{"compound": "GeIBr", "space_group": "P3m1", "method": "r2SCAN+rVV10", "unit cell volume (Z = 1) [Å³]": 96.51}
{"compound": "Ga6Ag5Mg", "space_group": "C2/m", "method": "r2SCAN+D3(BJ)-ATM", "volume of the conventional unit cell (24 atoms) [Å³]": 407.7, "volume per atom [Å³]": 16.99}
{"compound": "FeS", "space_group": "P42/mmc", "method": "DFT (r2SCAN)", "unit cell volume (Z = 2) [Å³]": 72.36}
{"compound": "wurtzite CdO", "space_group": "P63mc", "method": "DFT (r2SCAN)", "unit cell volume (4 atoms) [Å³]": 65.88, "volume per atom [Å³]": 16.47}
{"compound": "C10H8BI2N2", "space_group": "P-1", "method": "DFT (LDA)", "volume of the unit cell (46 atoms) [Å³]": 547.8}
{"compound": "TeBr", "space_group": "C2/m", "method": "rev-vdW-DF2", "volume of the conventional unit cell (16 atoms) [Å³]": 526.2}
{"compound": "CoBiYS5", "space_group": "P21", "method": "r2SCAN+rVV10", "unit cell volume [Å³]": 641.0, "number of atoms in the cell": 32, "volume per atom [Å³]": 20.03}
{"compound": "In3Pd2", "space_group": "P-3m1", "method": "BLYP", "cell volume V [Å³]": 114.4, "number of atoms in the cell": 5, "volume per atom [Å³]": 22.87}
{"compound": "RhYSi", "space_group": "Pnma", "method": "DFT (r2SCAN)", "conventional cell volume (Z = 4) [Å³]": 215.8, "volume per atom [Å³]": 17.98}
{"compound": "pseudowollastonite-type SrSiO3", "method": "r2SCAN0", "unit cell volume [Å³]": 883.2, "number of atoms in the cell": 60, "volume per atom [Å³]": 14.72}
{"compound": "Se2O", "space_group": "C2", "method": "r2SCAN+D4", "remark": "doubtful: it relaxed to a cell whose proportions differ from the given one's by over 8%", "conventional cell volume (Z = 2) [Å³]": 120.7}
{"compound": "Ru4Rh5", "space_group": "I4/mmm", "method": "DFT (r2SCAN)", "volume of the conventional unit cell [Å³]": 245.3, "number of formula units Z": 2, "volume per atom [Å³]": 13.63}
{"compound": "RbCsGeTe2Se", "space_group": "C2/m", "method": "r2SCAN+rVV10", "unit cell volume [Å³]": 967.4, "number of atoms in the cell": 24, "volume per atom [Å³]": 40.31}
{"compound": "Zr4C3N", "space_group": "P4/mmm", "method": "DFT (PBEsol)", "unit-cell volume (8 atoms) [Å³]": 100.0}
{"compound": "In5BN6", "space_group": "P3m1", "method": "SevenNet-0 (machine-learned potential)", "cell volume V (Z = 1) [Å³]": 174.8}
{"compound": "Ba5N2S2", "space_group": "C2/m", "method": "hybrid DFT (HSE06)", "unit cell volume [Å³]": 537.7, "number of atoms in the cell": 18, "volume per atom [Å³]": 29.87}
{"compound": "MoSe2", "space_group": "P42/mnm", "method": "DFT (r2SCAN)", "cell volume V (6 atoms) [Å³]": 128.9}
{"compound": "AlCuO2", "space_group": "I-42d", "method": "DFT (PBEsol)", "volume of the unit cell [Å³]": 173.5, "number of formula units Z": 4}
{"compound": "OsCsF6", "space_group": "R-3m", "method": "MACE-MPA-0+D3(BJ) (machine-learned potential)", "unit cell volume (hexagonal axes, Z = 3) [Å³]": 475.2}
{"compound": "V5W2Mo5", "space_group": "C2/m", "method": "DFT (r2SCAN)", "unit cell volume (24 atoms) [Å³]": 350.9}
{"compound": "AlCo2Fe2", "space_group": "R-3m", "method": "DFT (PBEsol)", "conventional cell volume (hexagonal axes, 15 atoms) [Å³]": 168.8}
{"compound": "Ti2C", "space_group": "Fd-3m", "method": "PET-OMat-S (machine-learned potential)", "cell volume V [Å³]": 644.6, "number of atoms in the cell": 48}
{"compound": "TiSiP", "space_group": "P4/nmm", "method": "DFT (PBEsol)", "unit cell volume [Å³]": 86.26, "number of formula units Z": 2}
{"compound": "AlBaF6", "space_group": "Fm-3m", "method": "SevenNet-l3i5 (machine-learned potential)", "volume of the unit cell (Z = 4) [Å³]": 678.3}